First-principles data

We ran MACE-MPA-0 (machine-learned potential) on defect chalcopyrite HgGa2S4 (I-4) and found that its cell volume is 334.6 Å³ and its number of formula units Z is 2.
When trigonal CsAlBiH (P3m1) is calculated with PET-MAD-S 1.6 (machine-learned potential), the cell volume V (Z = 1) is 120.9 Å³.
When tetragonal MnHgSn (P4/nmm) is calculated with DFT (r2SCAN), the unit cell volume (Z = 2) is 130.7 Å³.
We ran DFT (PBE) on orthorhombic CsErCdTe3 (Cmcm) and found that its volume of the unit cell is 930.5 Å³ and its number of atoms in the cell is 24.
When elpasolite K2NaScF6 (Fm-3m) is calculated with r2SCAN+rVV10, the unit cell volume (40 atoms) is 585.6 Å³.
When orthorhombic MgIrSi (Pnma) is calculated with DFT (r2SCAN), the unit-cell volume is 184.3 Å³ and the number of formula units Z is 4.
We ran MACE-MPA-0+D3(BJ) (machine-learned potential) on monoclinic Cu2In2S3Te (C2) and found that its unit-cell volume is 368.5 Å³, its number of formula units Z is 2 and its volume per atom is 23.03 Å³.
We ran DFT (r2SCAN) on rhombohedral Mn5AsTe4 (R-3m) and found that its cell volume (hexagonal axes) is 687.9 Å³ and its number of atoms in the cell is 30.